Computed values

Task: estimate the r2SCAN+U, scaled to measurement result for (NH4)2Mg3(SO4)3(OH)2·2H2O (Cmc21).
Answer: energy of Mn²⁺'s emission from r2SCAN+U 1.98 eV